Simulation summary

Crystal; Symmetry; Case; Method; Remark; Result
AlSiO₃; P3̄1m; at 300 K; DFT-r2SCAN; -; "lattice thermal conductivity within one 100 nm grain (a) 33 W/(m K); lattice thermal conductivity within one 100 nm grain (b) 33 W/(m K); lattice thermal conductivity within one 100 nm grain (c) 12 W/(m K)"
ordered In₁.₅Ga₀.₅F₃; Fmmm; -; r2SCAN shifted to the HSE06 gap; -; "calculated onset above band gap 0.02 eV; onset of direct absorption at 10 per μm 2.20 eV; efficiency of an ideal solar cell 0.5 μm thick by direct absorption 25.5 %"
Al₃Co₄Si; Im3̄m; -; PET-OMat-S (machine-learned potential); -; bulk modulus 187 GPa
InPt₂Sr₅; I4/mcm; -; DFT-r2SCAN; -; states at the Fermi level 0.33 per eV per atom
α-Al2O3; R-3c; Cl on O's site next to Mg on Al's site; DFT-r2SCAN; "Cl_O–Mg_Al(-2) has rearranged away from the named sites; the host may rearrange around Cl_O–Mg_Al(-2); at or just beyond a band edge in HSE06"; transition level above valence band (0/-2) 7.51 eV
Pt₃Pd₃Mn₂; Pmmm; -; DFT-r2SCAN; -; volume 14.9 Å³ per atom
amorphous Hf57Ba43 oxide; -; -; r2SCAN+rVV10; a learned potential made the glass; "Cahill-Pohl minimum thermal conductivity at 300 K 0.63 W/(m K); Cahill-Pohl minimum thermal conductivity at high temperature 0.66 W/(m K); longitudinal speed of sound 3.78 km/s; transverse speed of sound 1.98 km/s"
cubic Fe(100) contact on hexagonal Si₃N₄(101̄0); -; -; r2SCAN+rVV10 with HSE06 band edges; this method failed a lab check: a barrier's change between two metals on one substrate; "electron barrier 3.65 eV; hole barrier 2.14 eV"
Ge₂S₃; Pnma; p-type conduction; HSE06 + spin-orbit coupling; -; "Seebeck coefficient at 300 K (doping 1e+18 per cm³) 507 μV/K; Seebeck coefficient at 300 K (doping 1e+19 per cm³) 312 μV/K; Seebeck coefficient at 300 K (doping 1e+20 per cm³) 136 μV/K; Seebeck coefficient at 300 K (doping 1e+21 per cm³) 33 μV/K"
FrVS₂O₈; P3̄; -; r2SCAN+U; -; "energy above hull 0.0 meV/atom; density 4.08 g/cm³; formation energy with spin-orbit coupling -1.970 eV/atom"
CsNa₂Cl₃·2H₂O; C2/c; electron transport; HSE06 + spin-orbit coupling; -; "Seebeck coefficient at 900 K (doping 1e+18 per cm³) -525 μV/K; Seebeck coefficient at 900 K (doping 1e+19 per cm³) -329 μV/K; Seebeck coefficient at 900 K (doping 1e+20 per cm³) -148 μV/K"
Na; Im-3m; -2.25% biaxial strain in the (111) plane; r2SCAN+D3(BJ)-ATM; -; "resistivity times mean free path, ρλ (in the basal plane) 13.68 10⁻¹⁶ Ω m²; resistivity times mean free path, ρλ (along c) 13.74 10⁻¹⁶ Ω m²; mean in-plane stress, positive in tension -0.395 GPa"
Ga₂Pt₂Rh; Cmmm; -; PET-OMat-S (machine-learned potential); -; "shear modulus (Hill average) 31.81 GPa; Young's modulus (Hill average) 89.80 GPa; highest zone-centre vibration of the computed cell 222.3 cm⁻¹; Poisson's ratio (Hill average) 0.411; longitudinal speed of sound in a polycrystal 3.918 km/s; transverse speed of sound in a polycrystal 1.520 km/s"
Sr₂V₃O₉H; P2₁/m; -; r2SCAN+U; -; net moment 0.00 μB per atom
VBa₂OF₆; Cc; -; r2SCAN+U; -; "site moments (V) 0.74 μB; site moments (O) -0.10 μB"
PaZr; Pmmn; -; DFT-r2SCAN; -; energy of formation 0.04 eV per atom
MgLuAu2Zn2; P-3m1; on the lattice of MgLaAu2Zn2; SCAN+rVV10; -; density of states within about 0.2 eV of the Fermi level 0.417 states/eV per atom
Y2Zn17; P63/mmc; -; DFT-r2SCAN; -; "mean Bader charge (Y) 1.62 e; mean Bader charge (Zn) -0.19 e"
Zn3AlAs3; C2221; -; r2SCAN+rVV10; -; net moment 0.00 μB per atom
Ag2PbHgBr6; R3; -; r2SCAN+rVV10; -; "electrons per atom (filled shells, Ag 4d) 9.9; band centre from the valence band top (filled shells, Ag 4d) -2.37 eV; electrons per atom (filled shells, Pb 6s) 2.0; band centre from the valence band top (filled shells, Pb 6s) -7.17 eV; electrons per atom (filled shells, Pb 6p) 1.4; electrons per atom (filled shells, Hg 5d) 10"
Sc₂BaS₄; Pnma; at 600 K; DFT-r2SCAN; -; "median free path (heat carriers) 14 nm; median speed (heat carriers) 2.8 km/s; median lifetime (heat carriers) 4.7 ps"
CoFeZr₆; Amm2; -; DFT-r2SCAN; metallic, and in good metals electrons carry most of the heat; "bulk over shear modulus 2.79; longitudinal sound speed 4.64 km/s; transverse sound speed 2.28 km/s; mean sound speed 2.57 km/s; Debye temperature 281 K; minimum lattice thermal conductivity 0.69 W/(m K)"
ZrTiS₂Se₂; P3̄m1; at 6 GPa; rVV10; -; lowest optical phonon at the zone centre (negative if imaginary) 48.69 cm⁻¹
Au₃Pt₂La₂; C2/m; -; DFT-r2SCAN; -; "interband ε2 (3 eV) 14; interband ε2 (5 eV) 8.4"